Calculated properties

* CsBSe3 (Cc): r²SCAN+rVV10 shifted to the HSE06 gap refractive index at 589 nm (at 3° from a) 2.14, refractive index at 589 nm (along b) 2.21, refractive index at 589 nm (nearly perpendicular to the ab plane) 2.64
* CuO3P (C2/m, no. 12): r²SCAN shifted to the HSE06 gap refractive index at 589 nm (at 27° from a) 1.64, refractive index at 589 nm (at 33° from c) 1.70, refractive index at 589 nm (along b) 1.85
* Ba4ClGe3NaS10 (P63, no. 173): r²SCAN+rVV10 shifted to the HSE06 gap refractive index at 589 nm (across c) 2.24, refractive index at 589 nm (along c) 2.27
* CsPSr (P4/nmm, no. 129): r²SCAN+rVV10 shifted to the HSE06 gap refractive index at 589 nm (across c) 2.71, refractive index at 589 nm (along c) 2.70
* Ti2O3 (P-1): r²SCAN+U shifted to the HSE06 gap refractive index at 589 nm (at 58° from a) 2.62, refractive index at 589 nm (at 41° from a) 2.88, refractive index at 589 nm (at 27° from c) 3.05
* CuTc2O8 (P-1): r²SCAN+rVV10 shifted to the HSE06 gap refractive index at 589 nm (at 44° from b) 2.08, refractive index at 589 nm (at 44° from c) 2.14, refractive index at 589 nm (at 9° from a) 2.18
* Ac2ErO6Tb (P21/c, no. 14): r²SCAN shifted to the HSE06 gap refractive index at 589 nm (perpendicular to the ab plane) 2.00, refractive index at 589 nm (along b) 2.02, refractive index at 589 nm (along a) 2.04
* B10CaO19Pr2 (C2, no. 5): r²SCAN shifted to the HSE06 gap refractive index at 589 nm (along b) 1.68, refractive index at 589 nm (at 39° from a) 1.69, refractive index at 589 nm (at 41° from c) 1.74
* Br3MnRb (P63/mmc, no. 194): r²SCAN+U+rVV10 shifted to the HSE06 gap refractive index at 589 nm (across c) 1.86, refractive index at 589 nm (along c) 1.88
* Ag2F6Hf (P42/mnm, no. 136): r²SCAN shifted to the HSE06 gap refractive index at 589 nm (across c) 1.55, refractive index at 589 nm (along c) 1.56
* Li3S6SmY2 (C2/m, no. 12): r²SCAN shifted to the HSE06 gap refractive index at 589 nm (perpendicular to the ab plane) 2.36, refractive index at 589 nm (along b) 2.47, refractive index at 589 nm (along a) 2.47
* Cl6Cs2HSb (Cm, no. 8): r²SCAN+rVV10 shifted to the HSE06 gap refractive index at 589 nm (nearly perpendicular to the bc plane) 1.83, refractive index at 589 nm (along b) 1.91, refractive index at 589 nm (at 4° from c) 1.97
* AgCl4Rh (C2/m, no. 12): r²SCAN+rVV10 shifted to the HSE06 gap refractive index at 589 nm (at 44° from c) 2.35, refractive index at 589 nm (along b) 2.40, refractive index at 589 nm (at 31° from a) 2.60
* AsBeHSr (P3m1, no. 156): r²SCAN shifted to the HSE06 gap refractive index at 589 nm (across c) 3.07, refractive index at 589 nm (along c) 2.88
* Ba6Sb2PN (P21/c): r²SCAN+rVV10 shifted to the HSE06 gap refractive index at 589 nm (at 11° from a) 3.40, refractive index at 589 nm (at 23° from c) 3.47, refractive index at 589 nm (along b) 3.59
* AcNSb2Sr3 (Immm, no. 71): r²SCAN+rVV10 shifted to the HSE06 gap refractive index at 589 nm (along a) 3.37, refractive index at 589 nm (along b) 3.55, refractive index at 589 nm (along c) 3.23